1. UBa2LiTe5 (space group Cmc2_1, No. 36): r2SCAN+rVV10 magnetic moment 0.00 μB per atom
2. ThSbTe (space group P4/nmm): optB86b-vdW magnetic moment 0.00 μB per atom
3. V4W3Al (space group Im-3m): r²SCAN magnetic moment 0.00 μB per atom
4. La21Ga20 (space group Cmmm): r2SCAN+rVV10 (remark: the magnetic order is undecided) magnetic moment 0.10 μB per atom